[r²SCAN] AgAuBaSeSiTe₃ (space group P1, #1): unit cell volume = 252.7 Å³, number of formula units Z = 1
[Stillinger-Weber (force field)] CdHg₂Se₂Te (space group Cmc2₁, #36): unit cell volume (Z = 4) = 716.4 Å³
[GGA-PBEsol] cubic CoSe2 (space group Pa-3): unit cell volume (Z = 4) = 188.4 Å³
[GGA-PBEsol] ZrPtAu (space group Pnma): unit cell volume (Z = 4) = 211.4 Å³
[PET-MAD-S 1.6 (machine-learned potential)] Mg-Y-Rh-Zn compound MgY₃Rh₃Zn₂ (space group Amm2, #38): unit cell volume = 347.6 Å³, number of atoms in the cell = 18, volume per atom = 19.31 Å³
[r²SCAN] Li₇Nb₁₂O₂₄ (lithium niobium oxide) (space group P-1, #2): unit cell volume = 468.3 Å³, number of atoms in the cell = 43
[r²SCAN] α-quartz O₂Si: unit cell volume = 113.6 Å³, number of atoms in the cell = 9
[PET-OMAD-S (machine-learned potential)] Ti-Cu-Al compound TiCu₂Al (space group P4/mmm, #123): unit cell volume = 54.13 Å³, number of atoms in the cell = 4, volume per atom = 13.53 Å³
[EAM (force field)] Ag-Al compound AgAl₃ (space group P4/mmm, #123): unit cell volume (4 atoms) = 66.60 Å³
[r²SCAN] Sr-Pd-Ag-In compound Sr₂Pd₃AgIn₄ (space group P-4m2, #115): unit cell volume = 239.6 Å³, number of formula units Z = 1
[GGA-PBEsol] AuCu₃Ge₄ (gold copper germanide) (space group P2/m, #10): unit cell volume = 129.1 Å³, number of atoms in the cell = 8
[MACE-MPA-0 (machine-learned potential)] Ca₂OsBiO₆ (calcium osmium bismuth oxide) (space group R-3, #148): unit cell volume (hexagonal axes, 30 atoms) = 419.0 Å³, volume per atom = 13.97 Å³